{"formula": "As2FeNb2Ru", "sg": "Pm", "xc": "r²SCAN", "11 component of the elastic stiffness tensor in Voigt notation [GPa]": 314, "12 component of the elastic stiffness tensor in Voigt notation [GPa]": 143, "13 component of the elastic stiffness tensor in Voigt notation [GPa]": 139, "22 component of the elastic stiffness tensor in Voigt notation [GPa]": 309, "23 component of the elastic stiffness tensor in Voigt notation [GPa]": 139, "33 component of the elastic stiffness tensor in Voigt notation [GPa]": 320}
{"formula": "In2AlP3", "sg": "I-4m2", "xc": "r²SCAN", "maximum phonon wavenumber [cm^-1]": 435, "ω_LO,max at Γ [cm^-1]": 434, "phonon band centre [cm^-1]": 238, "Θ_D from the first moment of the phonon DOS [K]": 457, "width of the largest phonon bandgap [cm^-1]": 32, "vibrational zero-point energy [meV/atom]": 44.3}
{"formula": "P4/mmm TaRu(101) on Fm-3m Cu(110), fit 2", "xc": "r²SCAN+rVV10", "work of separation W_sep [J/m²]": 3.83, "minimum interfacial distance [Å]": 2.51, "contact potential difference [eV]": 0.0895}
{"formula": "CaCs2PaSe4", "sg": "P2/m", "xc": "r²SCAN+rVV10", "maximum spin moment within an atomic sphere [Bohr magnetons]": 0.98}